First-principles data

## Sc2LaAlO6 [R3]
LDA results
unit cell volume (hexagonal axes, Z = 3): 347.1 Å³

## Pd3Cu2 [I4/mmm]
r2SCAN+D3(BJ) results
unit cell volume: 133.2 Å³
number of atoms in the cell: 10

## InCu2Rh3 [#123]
r2SCAN results
unit cell volume: 83.93 Å³
number of atoms in the cell: 6
volume per atom: 13.99 Å³

## WTa6Ti [#160]
PBE results
unit cell volume (hexagonal axes, Z = 3): 427.0 Å³

## AlGa2AsSb2 [#1]
r2SCAN results
unit cell volume (Z = 1): 161.4 Å³

## Zr5Li3N7 [#156]
r2SCAN results
unit cell volume: 173.2 Å³
number of formula units Z: 1

## Sn7Hf3O20 [#10]
r2SCAN results
unit cell volume (30 atoms): 366.9 Å³

## BiSc3Sb2 [#71]
r2SCAN results
unit cell volume: 312.0 Å³
number of formula units Z: 2
volume per atom: 26.00 Å³

## Mo2WSiN2 [#99]
PET-OMat-S (machine-learned potential) results
unit cell volume (6 atoms): 70.70 Å³
volume per atom: 11.78 Å³

## Ac3SnI3 [I4132]
r2SCAN+rVV10 results
unit cell volume: 2380 Å³
number of atoms in the cell: 56

## Bi4In2LaBa2 [#12]
r2SCAN+rVV10 results
unit cell volume: 656.5 Å³
number of atoms in the cell: 18

## CaNa2KH5 [#71]
r2SCAN+D4 results
unit cell volume (Z = 2): 305.6 Å³